Q: What does r2SCAN+D3(BJ) give for HfSnS2Te2 in P-3m1 (+2% (0001) biaxial strain)?
A: The strain perpendicular to the (0001) plane is -1.463 %.

Q: What does rVV10 give for TlGaSSe in P63mc (+2.4% biaxial strain in the (0001) plane)?
A: The strain perpendicular to the (0001) plane is -1.771 %.

Task: estimate the DFT-r2SCAN result for InAlSb2 in R3m (+1.5% (0001) biaxial strain).
Answer: strain perpendicular to the (0001) plane -0.794 %

Task: estimate the DFT-r2SCAN result for Sr2LaFe3O9 in P-3m1 (-0.5% (0001) biaxial strain).
Answer: strain perpendicular to the (0001) plane 0.272 %